When AlTi2O5 (space group Cmcm) is calculated with GW (G0W0@HSE06), the energy separation between the spin-up and spin-down valence band maxima is 4.19 eV, the energy separation between the spin-up and spin-down conduction band minima is 0.28 eV, the quasiparticle weight at the valence band maximum is 0.67 and the quasiparticle weight at the conduction band minimum is 0.69.